## iron monoaluminide (space group No. 221)
r²SCAN results
volume of the unit cell (2 atoms): 23.11 Å³

## KNa3C4N4 (space group Fmm2)
vdW-DF3-opt1 results
volume of the conventional unit cell: 807.7 Å³
number of formula units Z: 4
volume per atom: 16.83 Å³

## LaLuAl2O6 (space group No. 31)
r²SCAN results
unit cell volume: 210.0 Å³
number of atoms in the cell: 20

## ScLaNi4 (space group No. 216)
r²SCAN results
cell volume (Z = 4): 356.7 Å³

## NaMnB2O5 (space group P-1)
r2SCAN+U results
cell volume: 203.4 Å³
number of formula units Z: 2
volume per atom: 11.30 Å³

## VGeSi (space group No. 107)
PET-OMat-S (machine-learned potential) results
cell volume V: 83.24 Å³
number of atoms in the cell: 6

## CuPt-ordered InAlP2 (space group R3m)
GGA-PBEsol results
unit cell volume (hexagonal axes): 273.7 Å³
number of atoms in the cell: 12

## HgSiSb2 (space group I-42d)
HSE06+D3 results
unit cell volume: 458.2 Å³
number of atoms in the cell: 16

## Y2Au2Hg3 (space group C2/m)
r²SCAN results
conventional cell volume (14 atoms): 318.6 Å³

## Na4TlVO4 (space group No. 59)
PBE+U results
conventional cell volume: 337.4 Å³
number of atoms in the cell: 20
volume per atom: 16.87 Å³

## WRu3Si2 (space group No. 123)
GGA-PBEsol results
unit-cell volume: 77.94 Å³
number of formula units Z: 1

## Lu5TiPt6 (space group No. 38)
r²SCAN results
unit cell volume: 478.1 Å³
number of formula units Z: 2
volume per atom: 19.92 Å³

## matlockite-type BaFI (space group No. 129)
GGA-PBE results
unit cell volume (Z = 2): 183.3 Å³
volume per atom: 30.55 Å³

## Hf2ZrTiO8 (space group No. 160)
r2SCAN+D3(BJ) results
unit cell volume (hexagonal axes): 373.3 Å³
number of formula units Z: 3

## Ti3MoC4 (space group No. 139)
r²SCAN results
conventional cell volume (Z = 2): 161.7 Å³

## Pb6Te5I2 (space group No. 12)
GGA-PBEsol results
unit-cell volume: 934.7 Å³
number of formula units Z: 2